Simulation summary

| Formula | Space group | Method | Result |
|---|---|---|---|
| ScPdAuIn | #216 | DFT (r2SCAN) | In 5s orbital occupancy per atom 1.2; E_F-referenced center of mass of the occupied In 5s partial DOS -6.36 eV; In 5p orbital occupancy per atom 2.6; E_F-referenced center of mass of the occupied In 5p partial DOS -3.25 eV |
| Ag6Au5Ga | #71 | DFT (r2SCAN) | Ag 4d orbital occupancy per atom 9.9; E_F-referenced center of mass of the occupied Ag 4d partial DOS -4.78 eV; Au 5d orbital occupancy per atom 9.8; E_F-referenced center of mass of the occupied Au 5d partial DOS -4.44 eV; Ga 4s orbital occupancy per atom 1.5; E_F-referenced center of mass of the occupied Ga 4s partial DOS -6.41 eV |
| Tl5BiS4 | #12 | r2SCAN+rVV10 | S 3p orbital occupancy per atom 4.6; centre of gravity of the occupied S 3p states with respect to the top of the valence band -2.35 eV |
| P2O3 | #4 | r2SCAN+rVV10 | P 3p orbital occupancy per atom 1.7; centre of gravity of the occupied P 3p states with respect to the top of the valence band -5.14 eV; O 2p orbital occupancy per atom 4.6; centre of gravity of the occupied O 2p states with respect to the top of the valence band -5.62 eV |
| C16H16CdO10S | #5 | r2SCAN+rVV10 | O 2p orbital occupancy per atom 4.7; centre of gravity of the occupied O 2p states with respect to the top of the valence band -4.11 eV; S 3p orbital occupancy per atom 1.7; centre of gravity of the occupied S 3p states with respect to the top of the valence band -6.93 eV |
| Ca6As2PBr3 | C2/m | r2SCAN+rVV10 | As 4s orbital occupancy per atom 1.8; centre of gravity of the occupied As 4s states with respect to the top of the valence band -9.04 eV; As 4p orbital occupancy per atom 5.0; centre of gravity of the occupied As 4p states with respect to the top of the valence band -0.84 eV; P 3p orbital occupancy per atom 5.0; centre of gravity of the occupied P 3p states with respect to the top of the valence band -1.00 eV |
| NiAg3Au12 | #123 | DFT (r2SCAN) | Ni 3d orbital occupancy per atom 9.0; E_F-referenced center of mass of the occupied Ni 3d partial DOS -0.88 eV; Ag 4d orbital occupancy per atom 9.9; E_F-referenced center of mass of the occupied Ag 4d partial DOS -4.56 eV; Au 5d orbital occupancy per atom 9.8; E_F-referenced center of mass of the occupied Au 5d partial DOS -4.34 eV |
| CsBaInCl6 | P-31c | r2SCAN+rVV10 | In 5p orbital occupancy per atom 1.4; Cl 3p orbital occupancy per atom 5.6; centre of gravity of the occupied Cl 3p states with respect to the top of the valence band -0.80 eV |